1. In2Ga3AlN6 (P3m1): PET-OMat-S (machine-learned potential) unit cell volume (Z = 1) 127.6 Å³, volume per atom 10.63 Å³
2. orthorhombic lead zirconate (Amm2, #38): CHGNet 0.3.0 (machine-learned potential) unit cell volume 153.1 Å³, number of formula units Z 2